compound, functional, remark, result, experiment
"tetragonal AuI (001) with a fcc Cu (110) overlayer, coincidence cell 2", r2SCAN+rVV10 with HSE06 band edges, this method failed a lab check: a barrier's change between two metals on one substrate, electron barrier 1.13 eV; hole barrier 0.969 eV, -
PtIn2 on AlGaN2 (000-1), r2SCAN with HSE06 band edges, this method failed its lab check, electron barrier 2.91 eV; hole barrier 1.27 eV, -
Si0.6Al0.4O1.54N0.17 deposited on 4H-SiC, r2SCAN with hybrid band edges, a learned potential made the glass; this method failed a lab check: barrier for electrons, electron barrier 2.102 eV, -
TiO2 (100) (P42/mnm) with a cubic Pd13Te3 (100) overlayer, r2SCAN+rVV10 with HSE06 band edges, this method failed a lab check: a barrier's change between two metals on one substrate, electron barrier 0.48 eV; hole barrier 2.90 eV, -
tetragonal TeO2 (101) with a body-centered cubic W (110) overlayer, r2SCAN+rVV10 with HSE06 band edges, this method failed a lab check: a barrier's change between two metals on one substrate, electron barrier 1.73 eV; hole barrier 2.40 eV, -
hexagonal LaSeF (10-12) with a hexagonal NdGa2 (10-11) overlayer, r2SCAN+rVV10 with HSE06 band edges, this method failed a lab check: a barrier's change between two metals on one substrate; 4f levels left out, electron barrier 0.12 eV; hole barrier 2.33 eV, -
TiCu on AlP (001), r2SCAN with HSE06 band edges, this method failed its lab check, electron barrier 0.66 eV; hole barrier 1.60 eV, -
Al0.6La0.4O1.5 deposited on Ge, r2SCAN with hybrid band edges, a learned potential made the glass; this method failed its lab check, electron barrier 2.874 eV; hole barrier 2.834 eV, -
MgCu2 on Ge (001), r2SCAN with HSE06 band edges, this method failed its lab check, electron barrier 0.36 eV; hole barrier 0.29 eV, -
LaH2 on 3C-SiC(110), r2SCAN with HSE06 band edges, this method failed its lab check, electron barrier 0.04 eV; hole barrier 2.18 eV, -
monoclinic LuNbO4 (110) with a delafossite PtCoO2 (11-20) overlayer, r2SCAN+rVV10 with HSE06 band edges, this method failed a lab check: a barrier's change between two metals on one substrate, electron barrier 2.54 eV; hole barrier 2.66 eV, -
"I4/mcm Hf2Si(211) on Fm-3m CaS(100), fit 2", r2SCAN+rVV10 with HSE06 band edges, this method failed a lab check: a barrier's change between two metals on one substrate, electron barrier 0.380 eV; hole barrier 3.02 eV, -
NbIr on β-Ga2O3 (001), r2SCAN with HSE06 band edges, this method failed its lab check, electron barrier -0.08 eV; hole barrier 4.26 eV, -
rhombohedral TiNb3O6 (10-11) with a marcasite-type NiSb2 (010) overlayer, r2SCAN+rVV10 with HSE06 band edges, this method failed a lab check: a barrier's change between two metals on one substrate, electron barrier 0.72 eV; hole barrier 0.63 eV, -
monoclinic Cu2SiSe3 (010) with a cubic TiN (100) overlayer, r2SCAN+rVV10 with HSE06 band edges, this method failed a lab check: a barrier's change between two metals on one substrate, electron barrier 0.824 eV; hole barrier 0.589 eV, -
orthorhombic AlInN2 (010) [wurtzite (10-10)] with a cubic Ba3SnO (100) overlayer, r2SCAN+rVV10 with HSE06 band edges, this method failed a lab check: a barrier's change between two metals on one substrate, electron barrier 1.59 eV; hole barrier 0.93 eV, -
orthorhombic MoO3 (100) with a rhombohedral Ti5Al2C3 (0001) overlayer, r2SCAN+rVV10 with HSE06 band edges, this method failed a lab check: a barrier's change between two metals on one substrate, electron barrier 0.18 eV; hole barrier 3.02 eV, -
Hf3Rh5 on GaP (001), r2SCAN with HSE06 band edges, this method failed its lab check, electron barrier 1.10 eV; hole barrier 1.13 eV, -
In(101) on Zr-ended CaZrO3(010) (orthorhombic perovskite structure), r2SCAN+rVV10 with HSE06 band edges, -, electron barrier 1.91 eV, -
ZrSiO4 (100) covered by Re (0001), r2SCAN+rVV10 with HSE06 band edges, -, electron barrier 2.15 eV, -
NbN on AlAs (001), r2SCAN with HSE06 band edges, this method failed a lab check: a barrier's change between two contacts on one III–V crystal; this method failed a lab check: a barrier's change between two nitrides or other such compounds on Si or Ge, electron barrier 0.97 eV; hole barrier 1.03 eV, -
GaN (11−20) covered by Fe (110), r2SCAN+rVV10 with HSE06 band edges, -, electron barrier 1.02 eV, "Fe on GaN: Schottky barrier for electrons 0.85 eV (n-type, chemically cleaned, air-exposed, I-V)"
P-421c Pd4S(100) on Pnma BeAl2O4(101), r2SCAN+rVV10 with HSE06 band edges, this method failed a lab check: a barrier's change between two metals on one substrate, electron barrier 4.91 eV; hole barrier 3.49 eV, -
Y on Cd2SeTe (110), r2SCAN with HSE06 band edges, this method failed a lab check: a barrier's change between two contacts on one III–V crystal; this method failed a lab check: a barrier's change between two nitrides or other such compounds on Si or Ge, electron barrier -0.398 eV; hole barrier 1.49 eV, -
"Sr5Si3 on Si (001), with Sb segregated at the interface", r2SCAN with HSE06 band edges, this method failed its lab check, electron barrier 0.36 eV; hole barrier 0.76 eV, -
YF3 (111) covered by Pb (111), r2SCAN+rVV10 with HSE06 band edges, -, electron barrier 3.96 eV, -
hexagonal MoSe2 (0001) with a rhombohedral HgIn (01-12) overlayer, r2SCAN+rVV10 with HSE06 band edges, this method failed a lab check: a barrier's change between two metals on one substrate, electron barrier 0.32 eV; hole barrier 1.08 eV, -
cubic BAs (110) with a trigonal Ta2C (10-10) overlayer, r2SCAN+rVV10 with HSE06 band edges, this method failed a lab check: a barrier's change between two metals on one substrate, electron barrier 1.13 eV; hole barrier 0.63 eV, -
amorphous Nb0.7Ti0.3O2.35 on InGaAs2, r2SCAN with hybrid band edges, a learned potential made the glass; this method failed its lab check, electron barrier 1.396 eV; hole barrier 3.396 eV, -
"NiSi2 on Si (110), with Sr segregated at the interface", r2SCAN with HSE06 band edges, this method failed its lab check, electron barrier 0.40 eV; hole barrier 0.72 eV, -
Mo2B on ZnTe (001), r2SCAN with HSE06 band edges, this method failed its lab check, electron barrier 1.65 eV; hole barrier 0.31 eV, -
VNi2 on ZnO(0001), r2SCAN with HSE06 band edges, this method failed its lab check, electron barrier -0.37 eV; hole barrier 2.87 eV, -